DFT results

[DFT-r2SCAN] MgHfZr2N4 in P4/mmm, #123: volume per atom = 11.6 Å³ per atom
[HSE06+BSE] Mg2PbCl6 in P-31m, #162, +3% biaxial strain in the (0001) plane: lowest direct exciton binding energy = 0.714 eV, EX (lowest bright state) = 4.429 eV, index of refraction n at a wavelength of 589 nm accounting for electron-hole attraction = 2.079
[DFT-r2SCAN] HfZrC in C2/m, #12: elastic tensor component C44 = 128 GPa, elastic tensor component C55 = 91.2 GPa, elastic tensor component C66 = 26.4 GPa, elastic tensor component C15 = 25.8 GPa, elastic tensor component C25 = 9.3 GPa, elastic tensor component C35 = -69.1 GPa
[DFT-r2SCAN] MgCuSi2As4 in I-4: occupied As 4p band centre relative to EF = -2.80 eV